{"formula": "cubic Ni3S4", "sg": "Fd-3m, no. 227", "xc": "DFT-r2SCAN", "ρ_calc [g/cm^3]": 4.84, "decomposition energy ΔEd (compound minus competing phases) [meV per atom]": -23, "cohesive energy of the solid [eV per atom]": 4.17, "density of states at the Fermi energy [per eV per atom]": 0.41, "experiment": "density = 4.7458 g/cm³ (300 K)"}